Simulation summary

## Cs₃Tb₂YTe₆ [C2/m]
r²SCAN+rVV10 results
nearest-neighbour bond length d(Y–Te): 3.10 Å
nearest-neighbour bond length d(Tb–Te): 3.11 Å
nearest-neighbour bond length d(Cs–Te): 3.77 Å

## Na₄InIr₃S₈ [R3̄m]
r2SCAN results
nearest-neighbour bond length d(Ir–S): 2.41 Å
nearest-neighbour bond length d(In–S): 2.59 Å
nearest-neighbour bond length d(Na–S): 2.75 Å

## HfZrTiNi₂Pd₂As₄ [Pm]
r2SCAN results
nearest-neighbour bond length d(Ni–As): 2.33 Å
nearest-neighbour bond length d(Pd–As): 2.53 Å
nearest-neighbour bond length d(Ti–As): 2.66 Å
nearest-neighbour bond length d(Zr–As): 2.67 Å
nearest-neighbour bond length d(Hf–As): 2.70 Å

## La₂Pd₄Sb₃P [P4̄m2]
r2SCAN results
nearest-neighbour bond length d(Pd–P): 2.57 Å
nearest-neighbour bond length d(Pd–Sb): 2.57 Å
nearest-neighbour bond length d(La–Sb): 3.39 Å

## Ca3Rh4Ge13 [Pm-3n]
r2SCAN results
nearest-neighbour bond length d(Rh–Ge): 2.49 Å
Ge–Ge nearest-neighbor distance: 2.60 Å
nearest-neighbour bond length d(Ca–Ge): 3.18 Å

## Ba₆BiP₂Br₃ [C2/m]
r²SCAN+rVV10 results
nearest-neighbour bond length d(Ba–P): 3.18 Å
nearest-neighbour bond length d(Ba–Bi): 3.37 Å
nearest-neighbour bond length d(Ba–Br): 3.41 Å

## CsRbGeTeS2 [C2/m]
r²SCAN+rVV10 results
nearest-neighbour bond length d(Ge–S): 2.15 Å
nearest-neighbour bond length d(Ge–Te): 2.52 Å
nearest-neighbour bond length d(Rb–S): 3.33 Å
nearest-neighbour bond length d(Cs–S): 3.49 Å

## C₈H₁₀O₈ [P2₁/c]
r²SCAN+rVV10 results
nearest-neighbour bond length d(H–O): 0.98 Å
nearest-neighbour bond length d(C–H): 1.08 Å
nearest-neighbour bond length d(C–O): 1.25 Å
C–C nearest-neighbor distance: 1.39 Å

## Na₆IrO₆(O₂) [P1̄]
r2SCAN results
O–O nearest-neighbor distance: 1.33 Å
nearest-neighbour bond length d(Ir–O): 1.90 Å
nearest-neighbour bond length d(Na–O): 2.24 Å

## Hf4GaAl [P4/mcc]
r2SCAN results
Al–Al nearest-neighbor distance: 2.63 Å
Ga–Ga nearest-neighbor distance: 2.63 Å
nearest-neighbour bond length d(Hf–Ga): 2.86 Å

## Sr₂NiPdN [P4/mmm]
r2SCAN results
nearest-neighbour bond length d(Ni–N): 1.77 Å
nearest-neighbour bond length d(Sr–N): 2.67 Å
nearest-neighbour bond length d(Sr–Pd): 3.21 Å

## BaCa₃I₈ [R3̄m]
r²SCAN+rVV10 results
nearest-neighbour bond length d(Ca–I): 3.14 Å
nearest-neighbour bond length d(Ba–I): 3.39 Å

## CuMn₂O₄ [Imma]
r²SCAN+U results
nearest-neighbour bond length d(Mn–O): 1.92 Å
nearest-neighbour bond length d(Cu–O): 2.01 Å

## TaMnRhPt [Pmmm]
r2SCAN results
nearest-neighbour bond length d(Mn–Pt): 2.71 Å
nearest-neighbour bond length d(Ta–Rh): 2.71 Å

## Mn₃TeO₆ [R3̄]
r²SCAN+U results
nearest-neighbour bond length d(Te–O): 1.93 Å
nearest-neighbour bond length d(Mn–O): 2.11 Å

## ScMg2Ga [P4/mmm]
r2SCAN results
Mg–Mg nearest-neighbor distance: 2.96 Å
nearest-neighbour bond length d(Sc–Ga): 2.96 Å